First-principles data

1. triclinic CsCd2Se3 (P1): r2SCAN+rVV10 O2 mass uptake (step 1) 6.9 %